Compound; Symmetry; Method; Result
tetragonal PbZrY; P4/nmm; HSE12s; "unit cell volume 161.0 Å³; number of formula units Z 2"
MnBr3; Fddd; r²SCAN+rVV10; "volume of the conventional unit cell 1755 Å³; number of formula units Z 16"